Computed values

r2SCAN+rVV10 predicts that triclinic C18H14CuN8 (space group P-1, No. 2) has a largest phonon frequency in the Brillouin zone of 3240 1/cm, an arithmetic mean of the phonon frequencies of 1051 1/cm, a Debye temperature Θ_D based on the mean phonon frequency ⟨ω⟩ of 2017 K, a maximum phonon gap width Δω_max of 788 1/cm, a zero-point energy of 195.5 meV per atom and a constant-volume specific heat capacity at 298 K of 1.06 J/g·K.
r2SCAN gives tetragonal Li4UO5 (space group I4/m, No. 87) a largest phonon frequency in the Brillouin zone of 768 1/cm, a maximum ω_LO(Γ) of 768 1/cm, an arithmetic mean of the phonon frequencies of 336 1/cm, a Debye temperature Θ_D based on the mean phonon frequency ⟨ω⟩ of 645 K, a maximum phonon gap width Δω_max of 0 1/cm and a zero-point energy of 62.6 meV per atom.
r2SCAN+rVV10 predicts that hexagonal diindium trisulfide (In2S3) (space group P6_1, No. 169) has a largest phonon frequency in the Brillouin zone of 361 1/cm, a maximum ω_LO(Γ) of 361 1/cm, an arithmetic mean of the phonon frequencies of 194 1/cm, a Debye temperature Θ_D based on the mean phonon frequency ⟨ω⟩ of 373 K and a zero-point energy of 36.2 meV per atom.
r2SCAN gives hexagonal sodium hydrogen phosphoramidate (NaPO3NH3) (space group P6_3, No. 173) a largest phonon frequency in the Brillouin zone of 3127 1/cm, a maximum ω_LO(Γ) of 3127 1/cm, an arithmetic mean of the phonon frequencies of 911 1/cm, a Debye temperature Θ_D based on the mean phonon frequency ⟨ω⟩ of 1748 K, a maximum phonon gap width Δω_max of 1361 1/cm and a zero-point energy of 169.5 meV per atom.